First-principles data

LaYO₃(001) on a B₆As(101̄1) substrate was studied in r2SCAN+rVV10, where its W_sep equals 1.94 J/m2, its minimum interfacial distance equals 1.42 angstrom and its dipole potential step across the interface equals -2.80 eV.

Ni₂In₃(011̄1) on a TiN(100) substrate was studied in r2SCAN+rVV10, where its W_sep equals 1.66 J/m2, its minimum interfacial distance equals 1.93 angstrom and its work function of Ni₂In₃ minus that of TiN equals 1.44 eV.

MoB(001) on an AlGaN₂(010) [wurtzite (10-10)] substrate was studied in r2SCAN+rVV10 (remark: this method failed a lab check: work of separation), where its W_sep equals 2.09 J/m2.

Pd(110) on a BP(110) substrate was studied in r2SCAN+rVV10 (remark: this method failed a lab check: work of separation), where its W_sep equals 3.00 J/m2.

P63mc KSnAs(10-10) on F-43m GaSb(110) was studied in r2SCAN+rVV10, where its W_sep equals 0.577 J/m2, its minimum interfacial distance equals 2.71 angstrom and its dipole potential step across the interface equals -1.52 eV.

Within r2SCAN+rVV10, P63mc InN(0001)A on R-3m GeSb2Te4(0001) is found to have a W_sep of 1.06 J/m2 and a minimum interfacial distance of 2.03 angstrom.

Ir₂P(100) on a HfS₃(001) substrate was studied in r2SCAN+rVV10 (remark: this method failed a lab check: work of separation), where its W_sep equals 1.86 J/m2.

Within r2SCAN+rVV10, Fm-3m TiN(100) on C2/c Bi2Se3O10(11-1) (remark: this method failed a lab check: work of separation) is found to have a W_sep of 1.18 J/m2.